DFT results

At the DFT (r2SCAN) level, GaO6Sc3 in R-3, #148 shows a specific heat at 300 K of 0.634 J/(g K). At the r2SCAN+rVV10 level, MoSe4Te2W2 in P3m1, #156 shows a nearest neighbours (W–Se) of 2.55 Å and a nearest neighbours (Mo–Te) of 2.69 Å. At the r2SCAN+rVV10 level, KPu4S8 in C2/m, #12 shows a nearest neighbours (Pu–S) of 2.68 Å and a nearest neighbours (K–S) of 3.25 Å. According to WC, Mn2MoS4Se2 in P3m1 (remark: doubtful: it includes the strain energy of another functional's geometry) has an energy of formation of -0.58 eV/atom. At the DFT (r2SCAN) level, BaMg3Ag2 in P6/mmm shows a volume of 25.5 Å³/atom. At the PBEsol+SOC level, Li2SnF6 in P-31m shows a computed band gap of 5.13 eV. At the DFT (r2SCAN) level, BiCe2H3 in C2/m, #12 shows a field gradient Vzz (Bi) of 12.9 ×10²¹ V/m², a field gradient's asymmetry (Bi) of 0.16, a quadrupole coupling size (Bi) of 132 MHz and a highest NQR line (Bi) of 21.9 MHz. At the DFT (r2SCAN) level, the (1 1 1) surface of InMnNi2 in Fm-3m, #225 (terminated by Mn over Ni and, on the other side, terminated by Ni over In) shows a mean surface energy of 1.74 J/m² and a mean tensile surface stress averaged over directions of 0.8 N/m.